First-principles data

Formula; Space group; Theory; Result
ordered Hg0.25Zn0.75S0.5Se0.5; No. 25; Stillinger-Weber (force field); "volume of the conventional unit cell 181.4 Å³; number of atoms in the cell 8"
CoCuAl intermetallic; No. 216; MS2; volume of the conventional unit cell (Z = 4) 162.0 Å³
tin silicide Sn2Si3; No. 44; PBE; "volume of the conventional unit cell 523.3 Å³; number of formula units Z 4; volume per atom 26.16 Å³"
rock-salt InP; Fm-3m; MACE-MPA-0 (machine-learned potential); "volume of the conventional unit cell 168.8 Å³; number of atoms in the cell 8"
lithium iridium antimonide Li2IrSb; No. 129; r2SCAN; "volume of the conventional unit cell 125.0 Å³; number of atoms in the cell 8"
cesium palladium cobalt sulfide Cs2Pd2CoS4; No. 69; r2SCAN0; "volume of the conventional unit cell 943.2 Å³; number of formula units Z 4"
NiAgCu2Al6 intermetallic; No. 156; r2SCAN; "volume of the conventional unit cell 149.7 Å³; number of atoms in the cell 10"
Nd5Bi3 intermetallic; No. 193; r2SCAN; volume of the conventional unit cell (16 atoms) 513.9 Å³
chalcopyrite copper gallium diselenide; -; PBEsol; volume of the conventional unit cell (Z = 4) 347.4 Å³
lanthanum sesquisulfide; No. 62; HSEsol; "volume of the conventional unit cell 486.2 Å³; number of formula units Z 4"
ZrPd6Au2 intermetallic; No. 12; PBEsol; "volume of the conventional unit cell (18 atoms) 280.7 Å³; volume per atom 15.59 Å³"
PbAs2S2Te2; No. 166; LDA; "volume of the conventional unit cell (hexagonal axes) 515.5 Å³; number of formula units Z 3"
Sc2ZrNiCu2Ga3; Imm2; PBEsol; "volume of the conventional unit cell 560.4 Å³; number of atoms in the cell 36; volume per atom 15.57 Å³"
CaRhP; I41md; PBEsol; volume of the conventional unit cell (Z = 4) 224.0 Å³
Gd2B3C2; No. 65; CHGNet 0.3.0 (machine-learned potential); "volume of the conventional unit cell 173.1 Å³; number of atoms in the cell 14; volume per atom 12.36 Å³"
Sc5Ti3N8; R-3m; r2SCAN+rVV10; "volume of the conventional unit cell (hexagonal axes) 503.0 Å³; number of formula units Z 3"
Zr2PdNiCu2In2; No. 115; MACE-MPA-0 (machine-learned potential); "volume of the conventional unit cell 135.5 Å³; number of atoms in the cell 8"
CdHfPd2 intermetallic; No. 225; r2SCAN-L; "volume of the conventional unit cell 280.8 Å³; number of atoms in the cell 16"
sodium copper telluride NaCuTe; No. 129; r2SCAN+rVV10; volume of the conventional unit cell (6 atoms) 132.4 Å³
ruthenium; No. 225; PBE; volume of the conventional unit cell (4 atoms) 55.33 Å³
B2NP; No. 156; rev-vdW-DF2; "volume of the conventional unit cell 131.0 Å³; number of atoms in the cell 12"
rock-salt vanadium nitride; -; MS2; "volume of the conventional unit cell 69.08 Å³; number of formula units Z 4; volume per atom 8.635 Å³"
RuZn6 intermetallic; No. 225; r2SCAN; volume of the conventional unit cell (Z = 4) 416.6 Å³
SrCuAsF7; No. 2; r2SCAN; "volume of the conventional unit cell 401.2 Å³; number of formula units Z 2"
Lu3Zr4Pd8; I4mm; r2SCAN; "volume of the conventional unit cell (30 atoms) 567.0 Å³; volume per atom 18.90 Å³"
Nb5W3 intermetallic; No. 155; MACE-MPA-0 (machine-learned potential); "volume of the conventional unit cell (hexagonal axes, 24 atoms) 424.4 Å³; volume per atom 17.68 Å³"
SmAg2In intermetallic; No. 225; r2SCAN; volume of the conventional unit cell (Z = 4) 346.4 Å³
TaW2Mo; F-43m; LDA; "volume of the conventional unit cell 250.0 Å³; number of formula units Z 4"
ScGaN2; Cm; LDA; "volume of the conventional unit cell 194.6 Å³; number of atoms in the cell 16; volume per atom 12.16 Å³"
GaAlAsP; No. 160; r2SCAN; "volume of the conventional unit cell (hexagonal axes) 259.2 Å³; number of formula units Z 3; volume per atom 21.60 Å³"
6H-Ba3Ru2FeO9; -; PBE+U; "volume of the conventional unit cell 407.4 Å³; number of formula units Z 2"
B2 ScAg; Pm-3m; LDA; volume of the conventional unit cell (2 atoms) 37.13 Å³